Simulation summary

crystal; symmetry; theory; result
BaH₇SrY; Cm; r²SCAN+rVV10; "cell volume V 278.4 Å³; number of atoms in the cell 20"
ScZrN2; P4/mmm; GGA-PBEsol; "cell volume V 45.76 Å³; number of formula units Z 1"
Na20Sr6P3; P-3; r²SCAN; "cell volume V 2327 Å³; number of atoms in the cell 58; volume per atom 40.12 Å³"
Sc2AgIn; Fm-3m; BEEF-vdW; "cell volume V 350.8 Å³; number of atoms in the cell 16"